r²SCAN+rVV10 predicts that ordered La3IrTe1.5Se0.5 (space group C2/m) has an elastic constant (C46) of -1.2 GPa.
r²SCAN+rVV10 gives La2Ir (space group P-3m1) an elastic constant (C11) of 73.6 GPa, an elastic constant (C12) of 29.3 GPa, an elastic constant (C13) of 15.1 GPa, an elastic constant (C33) of 24.1 GPa, an elastic constant (C44) of 5.5 GPa and an elastic constant (C14) of -3.6 GPa.
r²SCAN+rVV10 gives Tl2SiSeS2 (space group P-1) an elastic constant (C45) of -0.9 GPa, an elastic constant (C46) of -0.4 GPa and an elastic constant (C56) of 0.2 GPa.
r²SCAN+rVV10 gives CsSbCl4 (space group C2/m) an elastic constant (C11) of 26.1 GPa, an elastic constant (C12) of 8.2 GPa, an elastic constant (C13) of 11.9 GPa, an elastic constant (C22) of 37.0 GPa, an elastic constant (C23) of 9.1 GPa and an elastic constant (C33) of 28.6 GPa.